compound, symmetry, system, theory, remark, result
Cs₂(AsF₆)Cl, No. 166, -, r²SCAN, -, NN As–F separation 1.74 Å; NN Cs–F separation 3.18 Å; NN Cs–Cl separation 3.62 Å
Na2Li10Sn3Sb, P4/mmm, -, "r2SCAN, for the best-conducting or the mean polarisation", -, energy of the lowest-lying plasmon mode for the most conducting or the mean polarization 1.87 eV
VO(PO₄), No. 85, "fluorine dopant on an oxygen site, site 8g at 0.05 0.73 0.78, in the growth that favours it most", r2SCAN+rVV10 with HSE06 band edges, further charges may be stable, ΔEf(q = +1) with the Fermi energy at the VBM -1.44 eV; ΔEf(q = 0) with the Fermi energy at the VBM 0.68 eV
In4Te, I4/m, (110) surface, r2SCAN+rVV10, -, specific surface energy 0.44 J m⁻²
CrP₂O₇, No. 14, -, r2SCAN+U, -, formation enthalpy -2.30 eV atom⁻¹
LiMgPtSb, F-43m, -, PBEsol, -, calculated energy gap 0.00 eV
CaPd2Au, P4/mmm, -, r²SCAN, -, "CIELAB lightness 76; CIELAB a* (+ red, − green) 3; b* coordinate in CIELAB colour space 2; C* 4"
ScNbRu2, Pmma, -, r²SCAN, -, density of electronic states at εF 0.28 per eV per atom
Cs₄AuCl₃, No. 229, "temperature: 600, bands: hse06, doping: 21", r2SCAN's bands fitted to HSE06's (with spin-orbit coupling), -, "Eg used (HSE06+SOC, < 0 for band overlap) 3.48 eV"
Ba₃Nb₂O₂(PO₄)₄, No. 2, "potassium dopant on a barium site, site 2i at 0.51 0.77 0.41, in the growth that favours it most", r2SCAN with HSE06 band edges, further charges may be stable, ΔEf(q = 0) with the Fermi energy at the VBM 1.23 eV; ΔEf(q = -1) with the Fermi energy at the VBM 2.81 eV
TlPdSe, C2/m, -, r2SCAN+rVV10, -, volume-normalized absorption cross section of a small nanosphere in water (400–700 nm) 15 μm²/μm³; volume-normalized absorption cross section of a small nanosphere in water (700–1350 nm) 3.6 μm²/μm³
"melt-quenched amorphous germanium-antimony-selenium (36 at.% Ge, 26 at.% Sb and 38 at.% Se)", -, -, r²SCAN, a learned potential made the glass, zero-frequency dielectric constant 24.137
W₃S₂, No. 139, -, r²SCAN, -, density of states within about 0.2 eV of the Fermi energy 0.770 states/eV per atom
Na₃VOS₃, No. 36, -, r²SCAN, -, electron effective mass along a 3.5 m_e; conduction-band effective mass along b 5.7 m_e; electron effective mass me* along the c direction 14 m_e
Rb₃TlI₄, No. 139, -, r2SCAN+rVV10, -, Bader partial charge averaged over Rb sites 0.82 e; Bader partial charge averaged over Tl sites 0.61 e; Bader partial charge averaged over I sites -0.77 e
TaNbWMn, P4mm, -, r²SCAN, -, Re εr at 633 nm wavelength 2.8; imaginary dielectric function ε2(633 nm) 26